DFT results

r2SCAN+rVV10 gives FrRbI2 (francium rubidium iodide) [R-3m] a net magnetic moment per formula unit of 0.00 μB.